Simulation summary

copper magnesium vanadium oxide CuMgVO4 (space group Cmcm, orthorhombic), point defect F_O, on the 8g position, fractional coordinates 0.25, 0.02, 0.25 / r2SCAN with HSE06 band edges (remark: further charges may be stable) / zero-phonon line for hole capture in charge state 0: 1.44 eV / relaxation energy for hole capture in charge state 0: 0.49 eV / average phonon energy for hole capture in charge state 0: 66 meV / lower bound on the Huang–Rhys factor S for hole capture in charge state 0: 7.5 / classical hole capture barrier (q = 0): 0.46 eV / E_em (radiative h⁺ capture, initial charge 0): 0.95 eV
strontium magnesium molybdenum oxide Sr2MgMoO6 (space group I4/m, tetragonal), point defect F_O, Wyckoff site 8h, x = 0.22, y = 0.29, z = 0 / r2SCAN with HSE06 band edges (remark: further charges may be stable) / zero-phonon line for hole capture in charge state 0: 2.88 eV / relaxation energy for hole capture in charge state 0: 0.85 eV / average phonon energy for hole capture in charge state 0: 79 meV / lower bound on the Huang–Rhys factor S for hole capture in charge state 0: 10.8 / classical hole capture barrier (q = 0): 1.22 eV / E_em (radiative h⁺ capture, initial charge 0): 2.03 eV